Simulation summary

Formula	Symmetry	Functional	Result
Hf2NS	P63/mmc, #194	r2SCAN	density ρ 11.65 g cm⁻³; cohesive energy 6.76 eV/atom; density of states at the Fermi energy 0.39 per eV per atom
Y3Cu2Ag	P4/mmm	PBEsol	density of states within about 0.4 eV of the Fermi energy 0.744 states/eV per atom; VRH shear modulus G 34.15 GPa; VRH Young's modulus 89.28 GPa; C11 114.2 GPa; C12 57.63 GPa; C13 58.38 GPa